First-principles data

Within r2SCAN+U, a neutral Ni vacancy in BiNiO3 (P-1) (site 1h at 0.5 0.5 0.5, Ni-rich) is found to have a change in net magnetic moment of 0.0 μ_B.
rock-salt sodium fluoride (Fm-3m, No. 225) was studied in r2SCAN+D3, where its stiffness matrix element C33 equals 130 GPa, its stiffness matrix element C44 equals 29.0 GPa and its stiffness matrix element C66 equals 29.0 GPa. In experiments on it, the C44 is 28.2 GPa (B1, single crystal, 298 K, adiabatic).
Within r²SCAN, Sr2CuZrS5 (Cmc2_1, No. 36) is found to have a shear modulus G of 27.5 GPa, a Young's modulus of 70.5 GPa, a Poisson's ratio σ of 0.28, a volumetric mass density of 4.05 g/cm^3, a bulk modulus −V(∂P/∂V) of 52.9 GPa and a Ranganathan–Ostoja-Starzewski anisotropy index of 0.51.
A V(S) center in La5O2NS4 (C2/m, No. 12) (Wyckoff position 4i (0.34, 0, 0.76)) was studied in DD-RSH-CAM (remark: further charges may be stable), where its transition level ε(+2/+1) measured from the VBM equals 1.69 eV and its transition level ε(+2/+1) measured down from the CBM equals 0.97 eV.
MgAgP (P4/nmm, No. 129) was studied in GGA-PBEsol, where its lowest optical phonon frequency at Γ (imaginary shown as negative) equals 66.18 cm^-1.
Within HSE06 + spin-orbit coupling, the junction between In0.125Al0.875As0.9375Sb0.0625 and In0.6875Al0.3125As0.125P0.875, pseudomorphic on GaAs(001) is found to have a band offset CBM(In0.6875Al0.3125As0.125P0.875) − CBM(In0.125Al0.875As0.9375Sb0.0625) of 0.070 eV, a band offset VBM(In0.125Al0.875As0.9375Sb0.0625) − VBM(In0.6875Al0.3125As0.125P0.875) of 0.192 eV, a calculated band gap of In0.125Al0.875As0.9375Sb0.0625 of 1.703 eV and a calculated band gap of In0.6875Al0.3125As0.125P0.875 of 1.965 eV.
Within GGA-PBEsol, a (1 0 -1)-oriented Ca2CrNbO6 surface (P2_1/c, No. 14) is found to have a surface energy of 1.42 J m-2.
Within HSE, negative charge carriers (e⁻) in NdSeF (P4/nmm, No. 129) is found to have a Seebeck coefficient α for a doping density of 1e+18/cm³ at 900 K of -524 μV/K, a Seebeck coefficient α for a doping density of 1e+19/cm³ at 900 K of -328 μV/K and a Seebeck coefficient α for a doping density of 1e+20/cm³ at 900 K of -147 μV/K.
Within PET-MAD-S 1.6 (machine-learned potential), IrGa2 (Fm-3m) is found to have a lowest optical phonon frequency at Γ (imaginary shown as negative) of 153.6 cm^-1.
Within r2SCAN+rVV10 with HSE06 band edges, a Cl(i) center in orthorhombic CsAgCl2 (remark: further charges may be stable) is found to have an emission linewidth at 300 K for electron capture by the 0 charge state of 0.51 eV.
Within GGA-PBEsol, In2AlNAs2 (P3m1, No. 156) is found to have a lowest optical phonon frequency at Γ (imaginary shown as negative) of 45.16 cm^-1.
Within r²SCAN, ordered Cs1.5K0.5RuO4 (P-3m1, No. 164) is found to have an electron DOS effective mass of 17 m_e, a N_C (300 K) of 1.7e+21 cm^-3, a spacing of the two lowest conduction bands in the spin channel of the CBM of 0.01 eV, an effective hole mass of 27 m_e, a m*_DOS,h of 18 m_e and an effective density of states in the valence band at 300 K of 1.9e+21 cm^-3.
Ti6O (P-31m, No. 162) ([0001] axis strained by +3.6%, remaining dimensions unchanged) was studied in HSE, where its lowest optical phonon frequency at Γ (imaginary shown as negative) equals 165.2 cm^-1.
Nb2AlMo (P4/mmm, No. 123) was studied in MACE-MPA-0 (machine-learned potential), where its K_0 equals 166 GPa.
MnFeTi2O6 (P1, No. 1) was studied in PBEsol+U (remark: signs depend on the cell's orientation), where its piezoelectric polarisation per unit strain, e11 equals -0.20 C m⁻², its piezoelectric polarisation per unit strain, e12 equals -0.09 C m⁻², its piezoelectric polarisation per unit strain, e13 equals -0.07 C m⁻², its piezoelectric polarisation per unit strain, e14 equals 0.14 C m⁻², its piezoelectric polarisation per unit strain, e15 equals -0.07 C m⁻² and its piezoelectric polarisation per unit strain, e16 equals 0.09 C m⁻².
Within HSE, the (10-10) surface of 2H-CuFeO2 (P63/mmc) (ending in CuO2 over 2 Fe, from the bulk band edges) is found to have an E_vac − E_CBM of 4.09 eV.
Within PET-OMAD-S (machine-learned potential), Ca4NSbTe (Cmcm) is found to have a lowest optical phonon frequency at Γ (imaginary shown as negative) of 78.27 cm^-1.
Free holes in Sr2BiVO6 (Cmc2_1, No. 36) was studied in HSE06 + spin-orbit coupling, where its highest power factor normalised by the relaxation time at 300 K equals 8.9 ×10¹⁰ W/(m K² s), its highest power factor normalised by the relaxation time at 600 K equals 13 ×10¹⁰ W/(m K² s) and its highest power factor normalised by the relaxation time at 900 K equals 17 ×10¹⁰ W/(m K² s).
Within r²SCAN, ScNbW4 (F-43m) is found to have a K_0 of 225 GPa.
Zr2SiAsSe2 (P-4m2, No. 115) was studied in r2SCAN+rVV10, where its shear modulus G equals 60.4 GPa, its Young's modulus equals 153 GPa, its Poisson's ratio σ equals 0.27, its volumetric mass density equals 6.48 g/cm^3, its bulk modulus −V(∂P/∂V) equals 107 GPa and its Ranganathan–Ostoja-Starzewski anisotropy index equals 0.64.
Within r²SCAN, a neutral Pd(Ga) center in Nb6PdGa (Pm-3, No. 200) (32-atom cell, chemical potentials of the pure elements) is found to have a formation energy E_f of -0.10 eV.
Within SevenNet-l3i5 (machine-learned potential), Mg5Pt6In (Immm, No. 71) is found to have a formation energy from the elements of -0.83 eV per atom.
Within r2SCAN + spin-orbit coupling, elpasolite Cs2LiLuCl6 is found to have an E_g (r2SCAN+SOC) of 5.73 eV.
Within r2SCAN+rVV10 with dielectric-dependent hybrid r2SCAN band edges, I-42d AgGaSe2(101) on I-42d MgGeAs2(101), fit 2 (remark: this method missed its lab check) is found to have a band offset VBM(AgGaSe2) − VBM(MgGeAs2) of -0.30 eV and a band offset CBM(AgGaSe2) − CBM(MgGeAs2) of -0.38 eV.
MnAlSi2 (Pmma, No. 51) was studied in r²SCAN, where its atomic volume equals 14.2 Å³ per atom.
ZnMn2GaO6 (P1, No. 1) was studied in r2SCAN+U, where its Ga 4p orbital occupancy per atom equals 0.7, its normalized first moment of the occupied Ga 4p projected density of states about the VBM equals -5.04 eV, its O 2p orbital occupancy per atom equals 5.0 and its normalized first moment of the occupied O 2p projected density of states about the VBM equals -3.88 eV.
La2Pd6As3 (P-62m, No. 189) was studied in r²SCAN, where its density of states at the Fermi level equals 0.33 per eV per atom.
Within r²SCAN, Ti2Pd3Au6 (C2/m, No. 12) is found to have an orbital-resolved DOS at E_F for Ti 3d (eV⁻¹ per Ti atom) of 1.24, an orbital-resolved DOS at E_F for Pd 4d (eV⁻¹ per Pd atom) of 0.21 and an orbital-resolved DOS at E_F for Au 5d (eV⁻¹ per Au atom) of 0.086.
HfTaCN (P3m1) was studied in r2SCAN+D3(BJ), where its atomic volume equals 11.3 Å³ per atom.
Within r²SCAN, Sc9In3O2 (P-3m1, No. 164) is found to have a magnetic moment per atom of 0.27 μB per atom.
Within r2SCAN with HSE06 band edges, a Li(i) center in lithium hexatitanate (Li2Ti6O13) (C2/m, No. 12) (at the defect's most favorable μ limit) (remark: further charges may be stable) is found to have a formation energy with the Fermi level at midgap of -1.01 eV.
LaIn4 (Imma) was studied in r²SCAN, where its magnetic moment per atom equals 0.00 μB per atom.